Simulation summary

Ca2BiAsO6 [Cmc2_1, No. 36] | MACE-MPA-0+D3(BJ) (machine-learned potential) | conventional cell volume 590.6 Å³ | number of atoms in the cell 40 | volume per atom 14.76 Å³
Cs2Na2HfTe4 [C222, No. 21] | r2SCAN | conventional cell volume 798.3 Å³ | number of atoms in the cell 18
Au8Pb2Sb [C2/m, No. 12] | r2SCAN | cell volume 467.7 Å³ | number of formula units Z 2
PbHfSi3O9 [P-6c2] | r2SCAN | unit cell volume 382.2 Å³ | number of formula units Z 2 | volume per atom 13.65 Å³
GeZrO4 [Cmmm] | r2SCAN | unit-cell volume 133.8 Å³ | number of atoms in the cell 12 | volume per atom 11.15 Å³
Sc4P3N [Pm-3m] | HSE06 | unit-cell volume 135.8 Å³ | number of formula units Z 1
SrScIn [P4/nmm] | PBEsol | volume of the unit cell (Z = 2) 186.3 Å³
TlCuThTe2Se [Cmcm, No. 63] | r2SCAN+rVV10 | unit cell volume 713.0 Å³ | number of formula units Z 4
In3Ga2AlP6 [C222, No. 21] | PBEsol | unit cell volume 544.2 Å³ | number of atoms in the cell 24 | volume per atom 22.68 Å³
Sn2HgZn2Se5 [R3m] | r2SCAN | volume of the conventional unit cell (hexagonal axes, Z = 3) 880.5 Å³
CsNa2As [Fm-3m] | PBEsol | unit cell volume 450.4 Å³ | number of formula units Z 4
Ba3Co(CN)3 [P63/m] | r2SCAN | unit cell volume 411.4 Å³ | number of formula units Z 2
V3Mn [Cmmm, No. 65] | PET-OMat-S (machine-learned potential) | unit cell volume (Z = 2) 101.3 Å³
PtCuPS2 [Cmc2_1, No. 36] | PET-OMat-S (machine-learned potential) | unit cell volume (20 atoms) 337.7 Å³ | volume per atom 16.89 Å³
BaCaMoWO8 [I-4] | PBEsol | cell volume V 351.1 Å³ | number of formula units Z 2
LiNbO3 [C2/m, No. 12] | SevenNet-0 (machine-learned potential) | unit cell volume 252.0 Å³ | number of atoms in the cell 20